{"formula": "monoclinic HfO2", "sg": "P21/c", "case": "defect pair of a Ba atom occupying a Hf lattice site and a S atom occupying an O lattice site (Ba_Hf–S_O)", "xc": "r²SCAN", "remark": "the host may rearrange around Ba_Hf(0)", "binding energy of the complex for Ba_Hf^0 + S_O^2+ ⇌ (Ba_Hf-S_O)^2+ (positive = bound) [eV]": 3.58}
{"formula": "beta-Ga2O3", "sg": "C2/m", "case": "C on O's site next to C on O's site", "xc": "PBE0", "remark": "C_O–C_O(+6) may not be converged; the host may rearrange around C_O–C_O(+6); the host may rearrange around C_O(+2)", "binding energy of the complex for C_O^2+ + C_O^4+ ⇌ (C_O-C_O)^6+ (positive = bound) [eV]": -1.23}